[r2SCAN] Pb3Yb5 in P6_3/mcm, No. 193: Yb 5d partial density of states at the Fermi level per eV per Yb atom = 0.34, Yb 4f partial density of states at the Fermi level per eV per Yb atom = 3.03, Pb 6s partial density of states at the Fermi level per eV per Pb atom = 0.007, Pb 6p partial density of states at the Fermi level per eV per Pb atom = 0.51
[GW (G0W0@r2SCAN)] Ca2MnO6Sb in P2_1/m, No. 11: calculated min. direct gap = 2.12 eV, calculated band gap with SOC = 1.87 eV, quasi-particle pole strength at the valence band top = 0.73, Z_CBM = 0.70
[HSE06+BSE] PNO in Cc: binding energy Eb of the lowest-energy direct exciton = 1.528 eV, excitation energy of the lowest-lying bright excitonic state = 5.955 eV, RI at 589 nm (incl. excitons) = 1.872
[r2SCAN] GeN4SnZn2 in I-4, No. 82: hole eff. mass (ab plane) = 1.2 m_0, effective mass of holes in the c direction = 1.0 m_0
[r2SCAN] F6IrNaTl2 in Fm-3m, No. 225: principal component of the electric field gradient at the sodium site = 0.00 ×10²¹ V/m², principal component of the electric field gradient at the thallium site = 0.00 ×10²¹ V/m², principal component of the electric field gradient at the iridium site = 0.00 ×10²¹ V/m², principal component of the electric field gradient at the fluorine site = 14.1 ×10²¹ V/m², asymmetry parameter of the electric field gradient at F = 0.00
[r2SCAN] FeSi-type RhSn: pressure coefficient dω/dp of the highest optical phonon = 2.5 cm-1/GPa, mode Grüneisen parameter γ(ω_max) = 1.90, lowest Grüneisen parameter among modes from 50 cm-1 upward = 1.5, bulk modulus B = 160 GPa
[r2SCAN] GaNi2O4 in Fd-3m, No. 227: maximum atomic magnetic moment μ_max = 1.34 μ_B, saturation magnetisation μ_0M_s = 0.51 T, spin polarization ratio at the Fermi energy (absolute value) = 100 %, energetic preference for ferromagnetism over the lowest-lying alternative ordering = 10 meV per magnetic atom
[HSE06] Cu4FeS4 in I-42m, No. 121, +1% uniaxial strain parallel to [001]: net magnetic moment μ = 0.44 Bohr magnetons per atom
[r2SCAN] CNNb4 in C2/m, No. 12: unscreened Drude plasma energy = 4.97 eV, smallest principal Drude plasma energy ħω_p = 4.75 eV, lowest volume plasmon energy Ep = 19.43 eV, solar absorptance of an opaque sample = 43 %, VLT (10 nm film) = 20 %, hyperbolic bandwidth = 0.00 eV
[r2SCAN] AsGa2Pt8 in P4/mmm, No. 123: Im ε_inter at ħω = 3 eV = 15, Im ε_inter at ħω = 5 eV = 6.8
[r2SCAN+rVV10] Sr4CaS5 in I4/mmm: Ca–S nearest-neighbor distance = 2.88 Å, Sr–S nearest-neighbor distance = 2.92 Å
[r2SCAN, from the Fermi surface] NSSc2 in Fd-3m, No. 227: ⟨ħω_p⟩ = 3.66 eV
[r2SCAN] Cu5PtSc6 in Cmmm, No. 65: intensity reflection coefficient at 450 nm = 27 %, intensity reflection coefficient at 550 nm = 40 %, intensity reflection coefficient at 633 nm = 52 %, intensity reflection coefficient at 650 nm = 54 %
[r2SCAN] Sc7Si2Te2 in Imm2, No. 44: mean Bader basin volume V_Bader of Sc = 14.4 Å^3, mean Bader basin volume V_Bader of Si = 34.3 Å^3, mean Bader basin volume V_Bader of Te = 37.3 Å^3
[r2SCAN+rVV10] Na2Pb3Te6Zr in C2/m, No. 12: mean Bader basin volume V_Bader of Na = 9.9 Å^3, mean Bader basin volume V_Bader of Pb = 27.6 Å^3, mean Bader basin volume V_Bader of Zr = 15.8 Å^3, mean Bader basin volume V_Bader of Te = 44.0 Å^3
[PET-OMat-S (machine-learned potential)] CdSe7Y4 in Cm, No. 8: shear modulus (VRH average) = 26.46 GPa, VRH-averaged elastic modulus E = 69.25 GPa, Voigt-Reuss-Hill Poisson ratio ν_VRH = 0.309, speed of sound (longitudinal, polycrystalline) = 4.190 km s⁻¹, shear sound speed (polycrystalline) = 2.205 km s⁻¹, θD from the mean sound velocity = 247.9 K
[r2SCAN+U] MgNi2O4 in I4_1/amd, No. 141, temp. 300 K: κL,a = 24 W/(m·K), κL,b = 24 W/(m·K), κL along c = 19 W/(m·K)
[r2SCAN] LaY4Cu5 in P4/mmm: intensity reflection coefficient at 450 nm = 41 %, intensity reflection coefficient at 550 nm = 39 %, intensity reflection coefficient at 633 nm = 50 %, intensity reflection coefficient at 650 nm = 53 %
[HSE06] AgGaHg2S4 in I-42m, No. 121, ε_biax = +2% in the (001) plane, all other strains zero: lowest zone-center optical phonon frequency (negative if imaginary) = 28.70 cm^-1
[r2SCAN+rVV10] hexagonal Mg (0001) covered by β-W (111): work of separation = 3.00 J m-2, shortest film–substrate distance = 2.74 Å, V_CPD = 0.567 eV
[r2SCAN] B2Cr3 in P4/mbm, No. 127, neutral B vacancy (V_B), periodic cell with 30 atoms: maximum displacement of a host atom from its unrelaxed position = 0.050 Å
[r2SCAN] Au4In3Ga4 in Immm: Au–Ga nearest-neighbor distance = 2.59 Å, Au–In nearest-neighbor distance = 2.85 Å, dNN(In–In) = 3.02 Å
[r2SCAN+rVV10] Tl3Pm2TmSe6 in C2/m: electron effective mass mn* (density of states) = 2.8 m_0, effective density of states in the conduction band at 300 K = 1.2e+20 cm⁻³, energy separation to the next conduction band = 0.18 eV, hole effective mass mp* = 0.28 m_0, effective hole mass for density of states calculations = 0.30 m_0, valence band effective density of states Nv at 300 K = 4.1e+18 cm⁻³
[HSE06] NaClO3 in P213: calculated min. direct gap = 7.52 eV, calculated band gap with SOC = 7.51 eV
[HSE06] FrK2O8P2Yb in P-3m1, No. 164: calculated E_gap = 4.41 eV
[HSE06 + SOC] AsBa2BiCa2O in I4mm, No. 107: electrical conductivity per relaxation time σ/τ of the undoped material at 300 K = 0.00060 ×10¹⁸ per Ω m s, electrical conductivity per relaxation time σ/τ of the undoped material at 600 K = 0.072 ×10¹⁸ per Ω m s, electrical conductivity per relaxation time σ/τ of the undoped material at 900 K = 0.44 ×10¹⁸ per Ω m s
[r2SCAN+rVV10] C7H5CaNO5 in P21/c: E_hull = 181 meV per atom, cohesion energy = 5.43 eV/atom, mass density = 1.77 g/cm^3
[r2SCAN] CoHf2P in P2_1/m, No. 11: single-crystal elastic constant C11 = 325 GPa, single-crystal elastic constant C12 = 127 GPa, single-crystal elastic constant C13 = 99.3 GPa, single-crystal elastic constant C22 = 260 GPa, single-crystal elastic constant C23 = 136 GPa, single-crystal elastic constant C33 = 260 GPa
[r2SCAN] Co2SiZn in Fm-3m, No. 225: ΔEf = -0.24 eV/atom
[r2SCAN] Cs8Ga5H15 in Fd-3: single-crystal elastic constant C11 = 20.0 GPa, single-crystal elastic constant C12 = 8.3 GPa, single-crystal elastic constant C44 = 10.4 GPa
[r2SCAN+rVV10] BiK2RbSe3 in P2_13, No. 198: single-crystal elastic constant C11 = 33.6 GPa, single-crystal elastic constant C12 = 8.4 GPa, single-crystal elastic constant C44 = 7.9 GPa
[r2SCAN+rVV10] ZnBe4Te5 in I-4m2: mass density = 5.23 g/cm^3, energy above the lowest-energy combination of other phases = 12 meV per atom, cohesion energy = 3.44 eV/atom